DFT results

Crystal & Symmetry & Theory & Remark & Bulk modulus divided by modulus of rigidity & Longitudinal elastic wave velocity (v$_{l}$) [km/s] & Shear wave velocity [km/s] & Debye-averaged speed of sound [km/s] & Debye temperature [K] & κ$_{ph}$,min [W m-1 K-1] \\
\hline
half-Heusler HfNiSi & - & r2SCAN & - & 1.70 & 5.65 & 3.24 & 3.60 & 427 & 1.1 \\
MgZnO2 & Pna21 & r2SCAN & - & 2.97 & 6.80 & 3.28 & 3.68 & 482 & 1.4 \\
cubic Ba2HfIrO6 & Fm-3m, No. 225 & r2SCAN & metallic, and in good metals electrons carry most of the heat & 2.01 & 5.82 & 3.18 & 3.55 & 442 & 1.2 \\
tetragonal BaTi$_{8}$O$_{16}$ & I$\bar{4}$ & r²SCAN+U & - & 3.64 & 6.74 & 3.03 & 3.41 & 441 & 1.3 \\
tetragonal MgGa$_{6}$ & P4/mmm & r2SCAN & metallic, and in good metals electrons carry most of the heat & 3.89 & 3.71 & 1.62 & 1.83 & 206 & 0.55 \\
hexagonal Tl$_{5}$Sn$_{3}$Br$_{12}$ & P$\bar{6}$2m & r²SCAN+rVV10 & metallic, and in good metals electrons carry most of the heat & 3.36 & 2.20 & 1.02 & 1.14 & 105 & 0.22 \\
cubic Lu$_{3}$Au$_{3}$Sb$_{4}$ & I$\bar{4}$3d & r2SCAN & - & 2.18 & 3.58 & 1.91 & 2.13 & 222 & 0.50 \\
trigonal CaInGaF$_{6}$ & P312 & r2SCAN & - & 3.77 & 3.53 & 1.56 & 1.76 & 203 & 0.55 \\
tetragonal La$_{2}$Pt$_{4}$CuGa$_{3}$ & P$\bar{4}$m2 & r2SCAN & metallic, and in good metals electrons carry most of the heat & 4.40 & 3.83 & 1.60 & 1.81 & 201 & 0.55 \\
hexagonal Ti$_{6}$GeSb$_{2}$ & P$\bar{6}$2m & r2SCAN & metallic, and in good metals electrons carry most of the heat & 2.09 & 5.79 & 3.13 & 3.49 & 397 & 0.98 \\
CuSeO3·2H2O & P212121 & r2SCAN & - & 2.72 & 4.63 & 2.30 & 2.58 & 355 & 1.1 \\
tetragonal ScTi$_{2}$Rh$_{3}$ & P4/mmm & r2SCAN & metallic, and in good metals electrons carry most of the heat & 3.15 & 5.44 & 2.57 & 2.89 & 346 & 0.95 \\
K4In2Si8O21 & P21/c & r2SCAN & - & 1.56 & 5.67 & 3.33 & 3.69 & 450 & 1.2 \\
triclinic Na3BiO(OH)4·2H2O & P-1 & r²SCAN+rVV10 & - & 2.18 & 3.88 & 2.07 & 2.32 & 326 & 1.0 \\
monoclinic Ba$_{2}$Ir$_{2}$InSn$_{3}$ & Cm & r2SCAN & metallic, and in good metals electrons carry most of the heat & 2.11 & 3.40 & 1.83 & 2.04 & 203 & 0.44 \\
orthorhombic La$_{2}$WO$_{6}$ & P2$_{1}$2$_{1}$2$_{1}$ & r2SCAN & - & 2.52 & 5.12 & 2.61 & 2.93 & 354 & 0.95 \\
cubic Pd$_{2}$ZnIn & Fm$\bar{3}$m & r2SCAN & metallic, and in good metals electrons carry most of the heat & 5.46 & 4.18 & 1.61 & 1.82 & 216 & 0.65 \\
Zr2Pd2Sn & P4/mbm & r2SCAN & metallic, and in good metals electrons carry most of the heat & 2.96 & 4.84 & 2.34 & 2.63 & 291 & 0.74 \\
monoclinic VFe$_{2}$Pt$_{8}$ & C2/m & r2SCAN & metallic, and in good metals electrons carry most of the heat & 2.71 & 4.45 & 2.21 & 2.48 & 302 & 0.82 \\
SmTiGe & P4/nmm & r2SCAN & metallic, and in good metals electrons carry most of the heat & 1.55 & 4.80 & 2.83 & 3.13 & 333 & 0.74 \\
rhombohedral BaRhZnGa & R3m & r2SCAN & metallic, and in good metals electrons carry most of the heat & 3.07 & 3.69 & 1.76 & 1.98 & 205 & 0.48 \\
LaMnPN & P4/nmm & r2SCAN & metallic, and in good metals electrons carry most of the heat & 1.66 & 6.60 & 3.81 & 4.23 & 511 & 1.3 \\
orthorhombic Ta$_{3}$Nb$_{4}$Pd & Pmmm & r2SCAN & metallic, and in good metals electrons carry most of the heat & 3.50 & 4.70 & 2.14 & 2.41 & 276 & 0.74 \\
monoclinic Ca$_{8}$Mg$_{2}$Ir & C2/m & r2SCAN & metallic, and in good metals electrons carry most of the heat & 2.32 & 3.89 & 2.04 & 2.28 & 210 & 0.42 \\
C3H10Cu2N14 & P-1 & r²SCAN+rVV10 & - & 2.51 & 3.58 & 1.82 & 2.04 & 283 & 0.87 \\
InSbTe2 & R3m & r²SCAN+rVV10 & - & 1.80 & 2.72 & 1.54 & 1.71 & 159 & 0.31 \\
triclinic SbSeS$_{5}$ & P1 & r²SCAN+rVV10 & - & 1.99 & 2.26 & 1.24 & 1.38 & 135 & 0.28 \\
hexagonal Sc$_{10}$Sn$_{3}$Sb$_{3}$ & P$\bar{6}$2m & r2SCAN & metallic, and in good metals electrons carry most of the heat & 1.54 & 5.29 & 3.12 & 3.46 & 362 & 0.79 \\
orthorhombic LaMg$_{2}$Al & Cmcm & r2SCAN & metallic, and in good metals electrons carry most of the heat & 1.42 & 5.10 & 3.07 & 3.39 & 344 & 0.72 \\
tetragonal Sr$_{4}$Ta$_{3}$O$_{10}$ & I4/mmm & r2SCAN & metallic, and in good metals electrons carry most of the heat & 2.24 & 6.04 & 3.20 & 3.57 & 445 & 1.2 \\
La2NiCoO6 & R-3 & r²SCAN+U & - & 2.31 & 6.25 & 3.27 & 3.66 & 483 & 1.4 \\
cubic InF$_{3}$ & Pm$\bar{3}$m & r2SCAN & - & 2.61 & 6.03 & 3.04 & 3.41 & 389 & 0.99 \\